- Ge₂N₄Si in P2₁/m: SevenNet-l3i5 (machine-learned potential) unit cell volume 167.6 Å³, number of atoms in the cell 14, volume per atom 11.97 Å³
- Al2SbP in R-3m: PBE+D3(BJ) unit cell volume (hexagonal axes) 228.8 Å³, number of atoms in the cell 12
- MnPt in R3̄m: SevenNet-l3i5 (machine-learned potential) (remark: not the ground state; doubtful: it relaxed to a cell whose proportions differ from the given one's by over 8%) unit cell volume (hexagonal axes) 89.96 Å³, number of formula units Z 3
- Mg2HgZn3S6 in P3m1: DFT-r2SCAN unit cell volume 258.9 Å³, number of formula units Z 1